Calculated properties

## KNaPuSe3 (P21/m)
r²SCAN+rVV10 results
occupied Se 4p band centre relative to the VBM: -1.66 eV

## orthorhombic MgPb<sub>2</sub>As<sub>2</sub> (#36)
r²SCAN+rVV10 results
occupied As 4p band centre relative to the VBM: -2.45 eV

## rhombohedral CaLaPS (#160)
r²SCAN+rVV10 results
occupied S 3p band centre relative to the VBM: -2.57 eV

## AgIn5S8 (F-43m)
r2SCAN meta-GGA results
occupied S 3p band centre relative to the VBM: -2.54 eV

## monoclinic SrAg<sub>2</sub>GeSe<sub>2</sub>S<sub>2</sub> (#5)
r2SCAN meta-GGA results
occupied Se 4p band centre relative to the VBM: -3.63 eV
occupation n_3p per S atom: 4.9
occupied S 3p band centre relative to the VBM: -3.88 eV

## orthorhombic Cu<sub>3</sub>NbSe<sub>2</sub>S<sub>2</sub> (#35)
r2SCAN meta-GGA results
occupied S 3p band centre relative to the VBM: -3.70 eV

## monoclinic RbPuBrCl<sub>3</sub> (#12)
r²SCAN+U results
occupied Br 4p band centre relative to the VBM: -2.18 eV
occupation n_3p per Cl atom: 5.5
occupied Cl 3p band centre relative to the VBM: -2.54 eV

## monoclinic Na<sub>2</sub>Ga<sub>2</sub>Te<sub>3</sub>Se (#5)
r²SCAN+rVV10 results
occupied Te 5p band centre relative to the VBM: -1.72 eV
occupation n_4p per Se atom: 4.7
occupied Se 4p band centre relative to the VBM: -2.23 eV

## CsCeHgBr₆ (P312)
r²SCAN+rVV10 results
occupied Hg 5d band centre relative to the VBM: -7.08 eV
occupation n_4p per Br atom: 5.5
occupied Br 4p band centre relative to the VBM: -2.99 eV

## triclinic Cs<sub>2</sub>Tl<sub>2</sub>HgSe<sub>4</sub> (#2)
r²SCAN+rVV10 results
occupied Hg 5d band centre relative to the VBM: -7.16 eV
occupation n_4p per Se atom: 4.7
occupied Se 4p band centre relative to the VBM: -1.97 eV

## rhombohedral HgIn<sub>4</sub>P<sub>4</sub>S (#160)
r²SCAN+rVV10 results
occupied P 3p band centre relative to the VBM: -2.58 eV
occupation n_3p per S atom: 4.9
occupied S 3p band centre relative to the VBM: -2.76 eV

## RbMg2TlBi2 (P4mm)
r²SCAN+rVV10 results
occupied Bi 6s band centre relative to the VBM: -10.30 eV
occupation n_6p per Bi atom: 4.5
occupied Bi 6p band centre relative to the VBM: -1.69 eV

## cubic U<sub>3</sub>Ni<sub>3</sub>Sb<sub>4</sub> (#220)
r2SCAN meta-GGA results
occupied Sb 5s band centre relative to the VBM: -9.62 eV
occupation n_5p per Sb atom: 3.4
occupied Sb 5p band centre relative to the VBM: -3.02 eV

## tetragonal RaLa<sub>2</sub>CoS<sub>5</sub> (#140)
r2SCAN meta-GGA results
occupied S 3p band centre relative to the VBM: -2.31 eV

## Fr2RbAsI6 (Fm-3m)
r²SCAN+rVV10 results
occupied I 5p band centre relative to the VBM: -1.01 eV

## orthorhombic BaAgScS<sub>3</sub> (#62)
r2SCAN meta-GGA results
occupied S 3p band centre relative to the VBM: -2.58 eV